DFT results

R-3c Ga2O3(0001) on Fm-3m Na2Te(111)
functional: r2SCAN+rVV10 with HSE06 band edges
valence band discontinuity ΔEv (positive if higher in Ga2O3): -1.25 eV
conduction band discontinuity ΔEc (positive if higher in Ga2O3): 0.66 eV

Cs2PtC2(10-10)/SrS(100) interface
functional: r2SCAN+rVV10 with HSE06 band edges
valence band discontinuity ΔEv (positive if higher in Cs2PtC2): 3.15 eV
conduction band discontinuity ΔEc (positive if higher in Cs2PtC2): 1.25 eV

MgB4(001)/Sr2ZnN2(110) interface
functional: r2SCAN+rVV10 with HSE06 band edges
valence band discontinuity ΔEv (positive if higher in MgB4): 1.66 eV
conduction band discontinuity ΔEc (positive if higher in MgB4): 0.714 eV

ZnTe(110)/As2Te3(001) interface, fit 2
functional: r2SCAN+rVV10 with HSE06 band edges
valence band discontinuity ΔEv (positive if higher in ZnTe): -0.551 eV
conduction band discontinuity ΔEc (positive if higher in ZnTe): 0.818 eV

Pnma Bi2S3(100) on R-3m SmSI(0001)
functional: r2SCAN+rVV10 with HSE06 band edges
remark: 4f levels left out
valence band discontinuity ΔEv (positive if higher in Bi2S3): 0.612 eV
conduction band discontinuity ΔEc (positive if higher in Bi2S3): -0.938 eV

R-3c PrAlO3(10-14) on Fd-3m Si(110)
functional: r2SCAN+rVV10 with HSE06 band edges
remark: 4f levels left out
valence band discontinuity ΔEv (positive if higher in PrAlO3): -3.94 eV
conduction band discontinuity ΔEc (positive if higher in PrAlO3): 0.388 eV

LiF(100)/Cu2ZnSnS4(001) interface, fit 2
functional: r2SCAN+rVV10 with HSE06 band edges
valence band discontinuity ΔEv (positive if higher in LiF): -4.66 eV
conduction band discontinuity ΔEc (positive if higher in LiF): 5.86 eV

Pnnm FeP2(010) on Imma MgB7(011)
functional: r2SCAN+rVV10 with HSE06 band edges
valence band discontinuity ΔEv (positive if higher in FeP2): -0.408 eV
conduction band discontinuity ΔEc (positive if higher in FeP2): -0.946 eV

NaRhO2(10-14)/Mg2SiO4(100) interface
functional: r2SCAN+rVV10 with HSE06 band edges
valence band discontinuity ΔEv (positive if higher in NaRhO2): 2.36 eV
conduction band discontinuity ΔEc (positive if higher in NaRhO2): -1.18 eV

P21/m TiS3(001) on F-43m ZnTe(110)
functional: r2SCAN+rVV10 with HSE06 band edges
valence band discontinuity ΔEv (positive if higher in TiS3): -0.519 eV
conduction band discontinuity ΔEc (positive if higher in TiS3): -1.47 eV

SnO2(101)/TiO2(101) [P42/mnm] interface, fit 3
functional: r2SCAN+rVV10 with HSE06 band edges
valence band discontinuity ΔEv (positive if higher in SnO2): -0.526 eV
conduction band discontinuity ΔEc (positive if higher in SnO2): -1.05 eV

NaMgF3(010)/Cu2WS4(001) interface
functional: r2SCAN+rVV10 with HSE06 band edges
valence band discontinuity ΔEv (positive if higher in NaMgF3): -2.81 eV
conduction band discontinuity ΔEc (positive if higher in NaMgF3): 4.49 eV

I-42d ZnSnAs2(100) on I-42d CdSnP2(100), fit 2
functional: r2SCAN+rVV10
remark: not checked against measurements
valence band discontinuity ΔEv (positive if higher in ZnSnAs2): 0.41 eV
conduction band discontinuity ΔEc (positive if higher in ZnSnAs2): -0.14 eV

I-43d Bi4Si3O12(100) on P63mc CdSe(11-20)
functional: r2SCAN+rVV10 with HSE06 band edges
valence band discontinuity ΔEv (positive if higher in Bi4Si3O12): -1.93 eV

Si2N2O(110)/cubic HfO2(110) interface
functional: r2SCAN+rVV10 with HSE06 band edges
valence band discontinuity ΔEv (positive if higher in Si2N2O): 1.10 eV
conduction band discontinuity ΔEc (positive if higher in Si2N2O): 2.32 eV

BeP2(11-1)/KLaO2(0001) interface
functional: r2SCAN+rVV10 with HSE06 band edges
valence band discontinuity ΔEv (positive if higher in BeP2): -0.67 eV
conduction band discontinuity ΔEc (positive if higher in BeP2): -4.25 eV

MgBr2(0001)/LaVO4(010) interface
functional: r2SCAN+rVV10 with HSE06 band edges
valence band discontinuity ΔEv (positive if higher in MgBr2): 0.0987 eV
conduction band discontinuity ΔEc (positive if higher in MgBr2): 0.440 eV

GdVO4(110)/CsBr(110) interface
functional: r2SCAN+rVV10 with HSE06 band edges
remark: 4f levels left out
valence band discontinuity ΔEv (positive if higher in GdVO4): -1.70 eV
conduction band discontinuity ΔEc (positive if higher in GdVO4): -2.81 eV

CuGaSe2(110)/GaP(110) interface
functional: HSE
valence band discontinuity ΔEv (positive if higher in CuGaSe2): 0.19 eV

Cmcm SnSe(010) on Fm-3m Na2Te(110), fit 3
functional: r2SCAN+rVV10 with HSE06 band edges
valence band discontinuity ΔEv (positive if higher in SnSe): 1.03 eV
conduction band discontinuity ΔEc (positive if higher in SnSe): -1.20 eV

SrIn2O4(100)/Pd3P2S8(0001) interface
functional: r2SCAN+rVV10 with HSE06 band edges
valence band discontinuity ΔEv (positive if higher in SrIn2O4): -0.14 eV
conduction band discontinuity ΔEc (positive if higher in SrIn2O4): 0.82 eV

cubic CdS(111)A/rhombohedral MoS2(0001) interface
functional: r2SCAN+rVV10 with HSE06 band edges
valence band discontinuity ΔEv (positive if higher in CdS): -0.03 eV
conduction band discontinuity ΔEc (positive if higher in CdS): 0.66 eV

P63/mmc InGaO3(0001) on Fm-3m Rb2Te(111)
functional: r2SCAN+rVV10 with HSE06 band edges
valence band discontinuity ΔEv (positive if higher in InGaO3): -3.16 eV
conduction band discontinuity ΔEc (positive if higher in InGaO3): -2.39 eV

PbBrF(001)/ScPdSb(100) interface
functional: r2SCAN+rVV10 with HSE06 band edges
valence band discontinuity ΔEv (positive if higher in PbBrF): -3.54 eV
conduction band discontinuity ΔEc (positive if higher in PbBrF): -0.683 eV